Simulation summary

compound; space group; case; method; electron work function [eV]
ordered Ta₀.₆₂₅Nb₀.₃₇₅(110) surface; P4/mmm, tetragonal; film 9.3 angstroms in thickness; PBEsol; 4.7
YPtAuZn(110) surface; F4̄3m, cubic; -; r²SCAN+rVV10; 3.9
SrIn(111) surface; Fdd2, orthorhombic; top layer In, then Sr and In; r²SCAN; 3.0
Ag6ZnGa5; C2/m; (010) surface, 13.1 Å film; PBEsol; 4.4